Within r2SCAN, NiAuF in Pmn21 is found to have a rms displacement along one axis at 298 K (Ni) of 0.093 Å, a rms displacement along one axis at 298 K (Au) of 0.093 Å and a rms displacement along one axis at 298 K (F) of 0.110 Å.
SrMg in Pm-3m was studied in r2SCAN, where its rms displacement along one axis at 298 K (Sr) equals 0.139 Å and its rms displacement along one axis at 298 K (Mg) equals 0.170 Å.
MgMn2WO6 in P2_1/c was studied in r²SCAN+U, where its rms displacement along one axis at 298 K (Mg) equals 0.073 Å, its rms displacement along one axis at 298 K (Mn) equals 0.095 Å, its rms displacement along one axis at 298 K (W) equals 0.061 Å and its rms displacement along one axis at 298 K (O) equals 0.087 Å.
Within r2SCAN, Co2CrGa in Fm-3m is found to have a rms displacement along one axis at 298 K (Co) of 0.069 Å, a rms displacement along one axis at 298 K (Cr) of 0.065 Å and a rms displacement along one axis at 298 K (Ga) of 0.069 Å.
K3Ag3As2 in R-3m was studied in r²SCAN+rVV10, where its rms displacement along one axis at 298 K (K) equals 0.165 Å, its rms displacement along one axis at 298 K (Ag) equals 0.132 Å and its rms displacement along one axis at 298 K (As) equals 0.125 Å.
Ba3SrIrO6 in R-3c was studied in r2SCAN, where its rms displacement along one axis at 298 K (Ba) equals 0.084 Å, its rms displacement along one axis at 298 K (Sr) equals 0.079 Å, its rms displacement along one axis at 298 K (Ir) equals 0.062 Å and its rms displacement along one axis at 298 K (O) equals 0.090 Å.
KNdTe2 in R-3m was studied in r²SCAN+rVV10, where its rms displacement along one axis at 298 K (K) equals 0.141 Å, its rms displacement along one axis at 298 K (Nd) equals 0.109 Å and its rms displacement along one axis at 298 K (Te) equals 0.109 Å.
Within r2SCAN, AgInZrS4 in Imma is found to have a rms displacement along one axis at 298 K (Ag) of 0.137 Å, a rms displacement along one axis at 298 K (In) of 0.126 Å, a rms displacement along one axis at 298 K (Zr) of 0.124 Å and a rms displacement along one axis at 298 K (S) of 0.106 Å.
KCr3S5 in C2/m was studied in r2SCAN, where its rms displacement along one axis at 298 K (K) equals 0.137 Å, its rms displacement along one axis at 298 K (Cr) equals 0.075 Å and its rms displacement along one axis at 298 K (S) equals 0.081 Å.
Na2Pt(OH)6 in P-3 was studied in r²SCAN+rVV10, where its rms displacement along one axis at 298 K (Na) equals 0.114 Å, its rms displacement along one axis at 298 K (Pt) equals 0.084 Å, its rms displacement along one axis at 298 K (O) equals 0.107 Å and its rms displacement along one axis at 298 K (H) equals 0.160 Å.
Within r2SCAN, HfSb in P213 is found to have a rms displacement along one axis at 298 K (Hf) of 0.068 Å and a rms displacement along one axis at 298 K (Sb) of 0.070 Å.
ReTeS in F-43m was studied in r2SCAN, where its rms displacement along one axis at 298 K (Re) equals 0.061 Å, its rms displacement along one axis at 298 K (Te) equals 0.072 Å and its rms displacement along one axis at 298 K (S) equals 0.076 Å.
MgGeF6 in R-3 was studied in r2SCAN, where its rms displacement along one axis at 298 K (Mg) equals 0.082 Å, its rms displacement along one axis at 298 K (Ge) equals 0.073 Å and its rms displacement along one axis at 298 K (F) equals 0.105 Å.
Within r2SCAN, Cs4Zn3F10 in Cmce is found to have a rms displacement along one axis at 298 K (Cs) of 0.135 Å, a rms displacement along one axis at 298 K (Zn) of 0.106 Å and a rms displacement along one axis at 298 K (F) of 0.140 Å.
Zn2(BO3)(OH) in P21 was studied in r2SCAN, where its rms displacement along one axis at 298 K (Zn) equals 0.108 Å, its rms displacement along one axis at 298 K (H) equals 0.173 Å, its rms displacement along one axis at 298 K (B) equals 0.100 Å and its rms displacement along one axis at 298 K (O) equals 0.119 Å.
Within r2SCAN, AgPN2 in I-42d is found to have a rms displacement along one axis at 298 K (Ag) of 0.092 Å, a rms displacement along one axis at 298 K (P) of 0.054 Å and a rms displacement along one axis at 298 K (N) of 0.070 Å.